Computed values

Crystal	Space group	Functional	R at λ = 450 nm [%]	R at λ = 550 nm [%]	R at λ = 633 nm [%]	R at λ = 650 nm [%]
ReOBr₄	I4/m, No. 87	r2SCAN+rVV10	28	47	46	45
MgNi₃Zn₂	P4/mmm, No. 123	r²SCAN	41	57	63	64